Simulation summary

Cd$_{2}$HgZnSe$_{4}$ (No. 25) by MACE-MPA-0 (machine-learned potential) → volume of the conventional unit cell (8 atoms) 229.1 Å³, volume per atom 28.64 Å³
TaMoSe$_{2}$Te$_{2}$ (No. 156) by LDA → cell volume V 134.6 Å³, number of formula units Z 1, volume per atom 22.44 Å³
Ba4SSe3 (R-3m) by PBEsol → volume of the unit cell (hexagonal axes) 821.4 Å³, number of formula units Z 3, volume per atom 34.23 Å³
YAl$_{3}$B$_{2}$N$_{6}$ (No. 156) by PET-OMat-S (machine-learned potential) → unit cell volume (12 atoms) 122.4 Å³
Lu6Al2O (Fm-3m) by TM → unit cell volume 781.4 Å³, number of atoms in the cell 36
Ta3Rh (Pm-3n) by r2SCAN → volume of the unit cell (Z = 2) 136.1 Å³
ZrCu$_{2}$Si (No. 194) by PBEsol → conventional cell volume 114.9 Å³, number of atoms in the cell 8
Mo3SiP5 (P31m) by r2SCAN → unit-cell volume 146.2 Å³, number of formula units Z 1
Zn$_{5}$S$_{4}$Se (No. 160) by r2SCAN → unit cell volume (hexagonal axes) 605.4 Å³, number of formula units Z 3
W$_{4}$SSe$_{7}$ (No. 156) by GFN1-xTB (tight binding) → cell volume V 223.0 Å³, number of formula units Z 1
BaSrCd$_{2}$ (No. 160) by r2SCAN → unit-cell volume (hexagonal axes, 12 atoms) 511.6 Å³
SrIn2Bi (P4/mmm) by r2SCAN → cell volume (4 atoms) 120.6 Å³, volume per atom 30.16 Å³
Ba2AgO2Br (R-3m) by r²SCAN+rVV10 → unit cell volume (hexagonal axes) 479.0 Å³, number of formula units Z 3
ZrWSSe$_{3}$ (No. 156) by GFN1-xTB (tight binding) (remark: doubtful: it relaxed to a cell whose proportions differ from the given one's by over 8%) → conventional cell volume 123.1 Å³, number of atoms in the cell 6
Ti$_{6}$Rh$_{3}$Pd$_{4}$GeAs$_{6}$ (No. 146) by r2SCAN → unit cell volume (hexagonal axes) 1064 Å³, number of atoms in the cell 60
Mo$_{3}$WTe$_{8}$ (No. 6) by rVV10 → unit cell volume 322.0 Å³, number of atoms in the cell 12
TlBiCr$_{2}$O$_{6}$ (No. 25) by PBEsol → unit-cell volume (Z = 1) 127.3 Å³
IrAlSi (No. 62) by r2SCAN → unit cell volume 189.2 Å³, number of formula units Z 4
CaZn$_{7}$Sn$_{8}$As$_{16}$ (No. 82) by r2SCAN → unit cell volume 1668 Å³, number of formula units Z 2
Tl4BaTe7 (C2) by r²SCAN+rVV10 → unit cell volume (24 atoms) 875.0 Å³, volume per atom 36.46 Å³
Cu2InGaO5 (P63/mmc) by PBE → cell volume V (18 atoms) 217.6 Å³, volume per atom 12.09 Å³
CaSn$_{3}$Se$_{4}$ (No. 221) by PET-OMAD-S (machine-learned potential) → conventional cell volume (Z = 1) 209.4 Å³
TaTiS$_{2}$Se$_{2}$ (No. 187) by PBE+D3(BJ) → cell volume V (6 atoms) 119.3 Å³, volume per atom 19.89 Å³
In$_{5}$Bi$_{2}$ (No. 12) by r²SCAN+rVV10 → unit-cell volume (28 atoms) 788.5 Å³, volume per atom 28.16 Å³